Calculated properties

Compound	Space group	System	Theory	Result
C₈H₄N₂S₂	P2₁/c	at 4.5 GPa	HSE06+D3	lattice parameter a 3.540 Å; unit cell dimension b 15.79 Å; cell parameter along the c axis 6.483 Å; crystallographic density D_x 2.037 g cm⁻³; mean NN distance 1.258 Å; min. H–1NN distance 1.078 Å
Ti10CdIn	C2/m	-	r²SCAN	lattice parameter a 8.358 Å; unit cell dimension b 8.279 Å; cell parameter along the c axis 6.498 Å; crystallographic density D_x 5.506 g cm⁻³; mean NN distance 2.868 Å; β (conventional cell) 108.8 degrees
ordered Sr₀.₂₅Ca₀.₇₅S	P4/mmm	uniaxially strained by -1.5% along [110]	r²SCAN	lattice parameter a 4.074 Å; cell parameter along the c axis 11.59 Å; crystallographic density D_x 2.901 g cm⁻³; mean NN distance 2.839 Å; min. Ca–1NN distance 2.822 Å; distance from calcium to the furthest atom in its first coordination sphere 2.950 Å
ScCu2O4	I41/a	-	r²SCAN	lattice parameter a 5.443 Å; cell parameter along the c axis 9.372 Å; crystallographic density D_x 5.646 g cm⁻³; mean NN distance 1.917 Å